Calculated properties

Within DFT-r2SCAN, Eu on the Sr site in a-O60Sr20Ti20 (mean over sites, Fermi level at the valence band's top, against distorted bcc Eu and fcc Sr) (remark: the same calculation in HSE06 failed its lab check; a learned potential made the glass) is found to have a formation energy of the +1 charge state of -1.87 eV, a formation energy of the 0 charge state of 0.00 eV and a formation energy of the -1 charge state of 3.42 eV.

Within DFT-r2SCAN, F in an interstitial position in a-Al50N50 (arithmetic mean over sites, Fermi level at EV, with respect to molecular F2) (remark: the same calculation in HSE06 failed its lab check in oxides; a learned potential made the glass) is found to have a formation energy of the 0 charge state of -2.99 eV and a formation energy of the -1 charge state of -2.69 eV.